First-principles data

According to r²SCAN, CaLuAlO4 [C2/m] has a cell volume V (28 atoms) of 307.4 Å³.
According to r²SCAN+U, Ba2VO4 [I4/mmm] has a unit cell volume of 212.7 Å³, a number of atoms in the cell of 14 and a volume per atom of 15.19 Å³.
At the r²SCAN level, CoO [Cmc2_1] (remark: doubtful: it relaxed to a cell whose proportions differ from the given one's by over 8%) shows a unit cell volume of 92.31 Å³ and a number of formula units Z of 4.
At the MACE-MPA-0 (machine-learned potential) level, KZn4BiO3 [P-6m2] shows a unit cell volume of 173.8 Å³ and a number of atoms in the cell of 9.
According to rev-vdW-DF2, CsLu7S11 [Cmce] has a conventional cell volume (Z = 8) of 3768 Å³.
At the r²SCAN level, Li6SbAs [I4_1/amd] shows a cell volume V of 510.4 Å³, a number of atoms in the cell of 32 and a volume per atom of 15.95 Å³.
At the r²SCAN level, Ir5Ni2Si2Ge2 [P3m1] shows a cell volume of 153.5 Å³ and a number of atoms in the cell of 11.
According to r²SCAN, ZrRu4Ga3 [R-3m] has a unit cell volume (hexagonal axes, 24 atoms) of 346.3 Å³.
At the MACE-MPA-0 (machine-learned potential) level, Rb4IrCuC4 [P-3m1] shows a cell volume V (Z = 1) of 261.3 Å³.
At the PBE level, SnSi3O8 [Fmm2] shows a cell volume V of 976.0 Å³ and a number of atoms in the cell of 48.
At the PBEsol level, Sn2Ge6Se6TeS [Imm2] shows a volume of the unit cell (32 atoms) of 742.3 Å³.
At the Stillinger-Weber (force field) level, CdZn5S6 [Cm] shows a volume of the unit cell of 494.3 Å³ and a number of formula units Z of 2.
At the r²SCAN level, NiSn [Pmmn] shows a volume of the unit cell (4 atoms) of 66.28 Å³.
According to r²SCAN, Ba2Si [Pnma] has a unit cell volume of 463.6 Å³ and a number of formula units Z of 4.
At the r²SCAN level, Ta2GeB3 [Cmcm] shows a unit cell volume (Z = 4) of 259.2 Å³ and a volume per atom of 10.80 Å³.
At the PET-OMat-S (machine-learned potential) level, Ag3Cu2 [R-3m] shows a volume of the conventional unit cell (hexagonal axes, 15 atoms) of 233.4 Å³.
At the MACE-MPA-0 (machine-learned potential) level, RhCo3Ni2Cu6 [I4/mmm] shows a unit cell volume (Z = 2) of 284.5 Å³ and a volume per atom of 11.86 Å³.
At the r²SCAN level, SrSF [Cmce] shows a unit cell volume of 481.9 Å³ and a number of formula units Z of 8.
At the OFR2 level, U2Nb [P6/mmm] shows a unit cell volume (3 atoms) of 55.94 Å³.
At the r²SCAN+U, at 300 K with vibrations level, rutile FeF2 [P4_2/mnm] shows a unit cell volume of 74.28 Å³ and a number of atoms in the cell of 6.
According to r²SCAN, Y2Ir3Ga [P6_3/mmc] has a cell volume V of 213.9 Å³ and a number of formula units Z of 2.
According to HSE06, Ti6Nb4CoPd [I4/mmm] has a cell volume (24 atoms) of 390.3 Å³.
According to PBEsol, Ca3Mg2Al [P4/mmm] has a unit cell volume of 169.3 Å³ and a number of formula units Z of 1.
According to r²SCAN, GaVO4 [R3c] has a unit-cell volume (hexagonal axes, 108 atoms) of 1620 Å³.